Calculated properties

r2SCAN gives rhombohedral lanthanum tungsten nitride a bulk modulus of 182 GPa. r2SCAN+rVV10 predicts that BaCaN [P3m1] has a reflectance (450 nm) of 26 %, a reflectance (550 nm) of 24 %, a reflectance (633 nm) of 20 % and a reflectance (650 nm) of 18 %. r2SCAN with HSE06 band edges predicts that Ti_Y in β-yttrium fluoride (in the growth limit that most favours this defect) (remark: further charges may be stable) has a formation energy with Fermi level at valence band top (charge +1) of -3.62 eV, a formation energy with Fermi level at valence band top (charge -1) of 8.08 eV, a formation energy with Fermi level at valence band top (charge -2) of 17.87 eV and a formation energy with Fermi level at valence band top (charge -3) of 27.68 eV. r2SCAN predicts that Co2Ni6Ir [C2/m] (remark: metallic, and in good metals electrons carry most of the heat) has a bulk over shear modulus of 2.24, a longitudinal sound speed of 5.76 km/s, a transverse sound speed of 3.05 km/s, a mean sound speed of 3.40 km/s, a Debye temperature of 454 K and a minimum lattice thermal conductivity of 1.3 W/(m K). HSE06 predicts that LiSc(SeO4)2 [I-4] has a theoretical least direct gap of 5.42 eV. r2SCAN gives ZnBeS2 [Cm] an energy above hull of 42 meV/atom, a cohesive energy of 3.85 eV/atom and a density of 3.39 g/cm³. PBEsol predicts that lonsdaleite-type tin ((0001) in-plane biaxial strain of -1.5%) has a lowest optical phonon at the zone centre (negative if imaginary) of 25.52 cm⁻¹. PET-OMat-S (machine-learned potential) gives Te_Ir in Sr4IrO6 [R-3c] (substitution level 1/4) a substitution energy of -1.14 eV.